First-principles data

RbCu2Sb2 in I4/mmm by r2SCAN => net moment 0.00 μB/formula unit
V8Ru4Pd3 in I4/mmm by r2SCAN (remark: the magnetic order is undecided) => net magnetic moment 0.00 μB per formula unit
Cs2NaScI6 in Fm-3m by r2SCAN+rVV10 => net magnetic moment 0.00 μB/formula unit
MnAlO2Cl2 in Pmm2 by LDA+U (remark: another spin order may be lower) => magnetic moment 4.00 μB/formula unit
NaLi2BeAlS4 in Pc by r2SCANh => magnetic moment per formula unit 0.00 μB
BaSrIrNiO6 in F-43m by vdW-DF-C09 (remark: another spin order may be lower) => magnetic moment per formula unit 4.88 μB
full-Heusler Pd2TiSn by vdW-DF2 => total magnetic moment 0.00 μB/formula unit
YScMn2Ge2C in Cm by r2SCAN => total magnetic moment 0.1 μB/formula unit
TaW4C5 in Amm2 by r2SCAN => magnetic moment 0.00 μB/formula unit
C8H5CuN7O2 in P-1 by r2SCAN+rVV10 => total spin moment 1.00 μB/formula unit
Sr6Pb2O in P21/c by r2SCAN+rVV10 => net moment 0.00 μB/formula unit
BaRuIn3 in Pm-3m by r2SCAN => total spin moment per formula unit 0.53 μB
CaRh2B2 in Fddd by r2SCAN => magnetic moment per formula unit 0.00 μB
Ti2VSn in Ama2 by r2SCAN => total spin moment 0.00 μB per formula unit
K3Bi2ScS6 in P-3m1 by r2SCAN+rVV10 => total magnetic moment per formula unit 0.00 μB
Sr2Pd in Pnma by r2SCAN => magnetic moment 0.00 μB/formula unit
LiScSe2 in C2/m by r2SCAN+D4 => total magnetic moment per formula unit 0.00 μB
Ba3CrAs3 in Cmce by PBE (remark: another spin order may be lower) => magnetic moment 3.00 μB/formula unit
CoIrSb4C6O6F26 in P1 by r2SCAN+rVV10 => net moment per formula unit 0.00 μB
Fe2O3 in C2/m by HSE06 => magnetic moment per formula unit 0.00 μB
Hf2CoAl3 in P63/mmc by r2SCAN => total magnetic moment 1.72 μB per formula unit
Na2ZnGe5 in I-42d by r2SCAN => net magnetic moment 0.00 μB/formula unit
Y3Mg3Co in Fd-3m by r2SCAN => magnetic moment 0.00 μB per formula unit
ZnAlBO4 in Pnma by PBEsol => magnetic moment 0.00 μB/formula unit
Cu3MoO3 in I4/mmm by r2SCAN => magnetic moment per formula unit 0.00 μB
Ca5Pd6Ge6 in Im-3m by r2SCAN => total magnetic moment 0.00 μB/formula unit
TiCoNi2Ge2 in P4mm by r2SCAN-L (remark: another spin order may be lower) => total spin moment 2.57 μB per formula unit
La2Ni2In in Pbam by r2SCAN => magnetic moment 0.00 μB per formula unit
Mn2NiMoO6 in R3 by HSE06 (remark: doubtful) => magnetic moment per formula unit 8.0 μB
LaTiZnGe2 in I-4m2 by PBEsol => magnetic moment per formula unit 0.27 μB
HoRuGe in Pnma by r2SCAN (remark: 4f moments left out) => magnetic moment 0.00 μB/formula unit
Co6GeSi in P4/mmm by PBE => total spin moment 6.20 μB per formula unit